Simulation summary

Crystal	Symmetry	Functional	Remark	Result
VSnPtSe₆	P3m1	HSEsol	another spin order may be lower	net moment per formula unit 1.32 μB
Y₂Mn₅Co₁₂	R3̄m	r2SCAN	-	total spin moment 36.09 μB per formula unit
Rb₃SrNp₂O₉	P3m1	r2SCAN+U	-	total magnetic moment 1.00 μB per formula unit
PbTi2SnW2O12	C2	r2SCAN	-	total spin moment per formula unit 0.00 μB
SrBe(OH)₄	P2₁	r2SCAN+rVV10	-	total magnetic moment 0.00 μB per formula unit
alumina	Pmc2₁	r2SCAN	-	total magnetic moment per formula unit 0.00 μB
cobalt antimonate	P3̄1m	HSE06	other calculations of this phase find no net moment	total magnetic moment per formula unit 3.00 μB
InSnBi	I41md	r2SCAN+rVV10	-	net magnetic moment 0.00 μB per formula unit